Calculated properties

* BaTi<sub>2</sub>O<sub>5</sub> (barium titanium oxide) in C2/m: DFT-r2SCAN mean Bader charge (Ba) 1.63 e, mean Bader charge (Ti) 2.30 e, mean Bader charge (O) -1.24 e
* Sr-Ca-Pt compound SrCa<sub>4</sub>Pt<sub>2</sub> in P2<sub>1</sub>/m: DFT-r2SCAN mean Bader charge (Sr) 1.16 e, mean Bader charge (Ca) 1.09 e, mean Bader charge (Pt) -2.76 e
* Ti6AlBi2 in P-62m: DFT-r2SCAN mean Bader charge (Ti) 0.88 e, mean Bader charge (Al) -1.87 e, mean Bader charge (Bi) -1.72 e
* Zr3NbCu2 in P4/mmm: DFT-r2SCAN mean Bader charge (Zr) 1.06 e, mean Bader charge (Nb) -0.73 e, mean Bader charge (Cu) -1.23 e
* Zr-Nb-Al compound Zr<sub>3</sub>NbAl<sub>12</sub> in P4mm: DFT-r2SCAN mean Bader charge (Zr) 0.80 e, mean Bader charge (Nb) -0.38 e, mean Bader charge (Al) -0.17 e
* Pb<sub>3</sub>GeBr<sub>6</sub>Cl<sub>2</sub> in C2/m: r2SCAN+rVV10 mean Bader charge (Pb) 1.26 e, mean Bader charge (Ge) 1.02 e, mean Bader charge (Br) -0.57 e, mean Bader charge (Cl) -0.68 e
* freieslebenite (AgPbSbS<sub>3</sub>): DFT-r2SCAN mean Bader charge (Ag) 0.45 e, mean Bader charge (Pb) 1.10 e, mean Bader charge (Sb) 1.21 e, mean Bader charge (S) -0.92 e
* Sr-Mg-Ag compound Sr<sub>3</sub>Mg<sub>2</sub>Ag<sub>4</sub> in C2/m: DFT-r2SCAN mean Bader charge (Sr) 1.30 e, mean Bader charge (Mg) 1.08 e, mean Bader charge (Ag) -1.52 e
* GdTa3O9 in C2/m: DFT-r2SCAN mean Bader charge (Gd) 2.25 e, mean Bader charge (Ta) 3.05 e, mean Bader charge (O) -1.27 e
* C<sub>11</sub>H<sub>16</sub>BrClNOPt in P-1: r2SCAN+rVV10 mean Bader charge (N) -1.27 e, mean Bader charge (H) 0.04 e, mean Bader charge (Pt) 0.46 e, mean Bader charge (C) 0.18 e, mean Bader charge (O) -1.13 e, mean Bader charge (Br) -0.04 e
* NaAg<sub>4</sub>Br<sub>6</sub> (sodium silver bromide) in Amm2: r2SCAN+rVV10 mean Bader charge (Na) 0.86 e, mean Bader charge (Ag) 0.57 e, mean Bader charge (Br) -0.52 e
* KYCdTe<sub>3</sub> (potassium yttrium cadmium telluride) in Cmcm: r2SCAN+rVV10 mean Bader charge (K) 0.82 e, mean Bader charge (Y) 1.88 e, mean Bader charge (Cd) 0.45 e, mean Bader charge (Te) -1.05 e